DFT results

Compound & Symmetry & Theory & Result \\
\hline
CdMgSSe & R3m & DFT-PBEsol & cell volume (hexagonal axes) 304.1 Å³; number of atoms in the cell 12 \\
Sc$_{2}$Se$_{2}$Te & Immm & r2SCAN+SOC & cell volume 270.4 Å³; number of formula units Z 2 \\